DFT results

r2SCAN+rVV10 run on C16H8S3 (Pmn21) finished: theoretical band gap = 2.29 eV
r2SCAN+SOC run on Pt5Cu2Ga (Pbam), (100) surface, 8.1 Å film finished: theoretical band gap = 0.00 eV
HSE06 run on MgFe2Mo2O8Cl2 (C2/m, monoclinic) finished: theoretical band gap = 2.76 eV
PBEsol run on Fr2Na3Br5 (C2/m) finished: theoretical band gap = 3.69 eV
HSE06 run on SbAsTeSe2 (R3m, rhombohedral) finished: theoretical band gap = 0.48 eV
HSE06 run on C4H7CuNO5 (P21/c, monoclinic) finished: theoretical band gap = 4.02 eV
HSE06 run on ScPd4CuGa2 (P4/mmm) finished: theoretical band gap = 0.00 eV
r2SCAN+rVV10 run on cobalt digermanide (Fm-3m, cubic) finished: theoretical band gap = 0.00 eV [experiment: CoGe2 (phase not stated): band gap 0 eV (metallic, no gap)]
HSE06 run on monoclinic aluminum niobate (C2/m, monoclinic) finished: theoretical band gap = 5.12 eV
HSE06 run on C16H12K2O6 (P21/c, monoclinic) finished: theoretical band gap = 4.70 eV
DD-RSH-CAM run on CsAlC2S3O3 (P1) finished: theoretical band gap = 4.29 eV
r2SCAN+U run on MgFe4(PO4)4 (P1) finished: theoretical band gap = 1.39 eV
HSE06 run on LiAgSO4 (I-4) finished: theoretical band gap = 4.68 eV
GW (G0W0 from r2SCAN) run on silver permanganate (P21/c, monoclinic) finished: theoretical band gap = 1.39 eV
PBEsol run on NiPdPt6Ge4 (Pm, monoclinic) finished: theoretical band gap = 0.00 eV
HSEsol run on MgPdGa(10-10) slab (P-62m, hexagonal), thickness t = 21.3 Å finished: theoretical band gap = 0.00 eV
HSE06 run on indium(III) selenide (C2/m, monoclinic) finished: theoretical band gap = 0.91 eV [experiment: In2Se3 (phase not stated): band gap 1.36 eV]
HSE06 run on ordered Ba0.5Sr0.5Fe2O4 (Cmc21, orthorhombic) finished: theoretical band gap = 4.53 eV
HSE06 run on Sr2CaRuO6 (I4/m, tetragonal), -0.8% biaxial strain parallel to (001) (remark: doubtful) finished: theoretical band gap = 0.65 eV
HSE06 run on TaCo3 (P63/mmc, hexagonal) finished: theoretical band gap = 0.00 eV
r2SCAN+rVV10 run on Sr3Pd2Sb3 (Cmcm, orthorhombic) finished: theoretical band gap = 0.00 eV
SCAN run on Mo2IrO6 (P-3m1, trigonal) (remark: not the ground state) finished: theoretical band gap = 0.00 eV
PBEsol+SOC run on CoTe5 (P2/m, monoclinic) finished: theoretical band gap = 0.00 eV
HSE06 run on C5H9N5S (P21/c, monoclinic) finished: theoretical band gap = 4.46 eV
PBEsol run on Ga7NP3As3 (R3m) finished: theoretical band gap = 0.00 eV
LAK run on C40 chromium disilicide (P6222, hexagonal), pressure: 5 GPa finished: theoretical band gap = 0.75 eV [experiment: CrSi2 (P6222) at ambient pressure: band gap 0.36 eV (single crystal, indirect, optical)]
r²SCAN run on Zn3GaN3 (P21/c, monoclinic) finished: theoretical band gap = 0.46 eV
HSE06 run on CoPtSe4 (P2/m), -3% uniaxial strain along [010] finished: theoretical band gap = 0.00 eV
r²SCAN run on Zr6In2Al (P-62m, hexagonal) finished: theoretical band gap = 0.00 eV
HLE17 run on ordered Cs0.5Rb0.5NaSe (P4mm, tetragonal) finished: theoretical band gap = 3.05 eV
HSE06 run on TlPaI6 (C2/m) finished: theoretical band gap = 2.38 eV
M05 run on α-quartz germanium dioxide (P3121, trigonal), sheared by +6.75% between the [1-100] and [11-20] axes finished: theoretical band gap = 6.45 eV [experiment: unstrained GeO2 (hexagonal, quartz type, P3121): band gap 6.6 eV]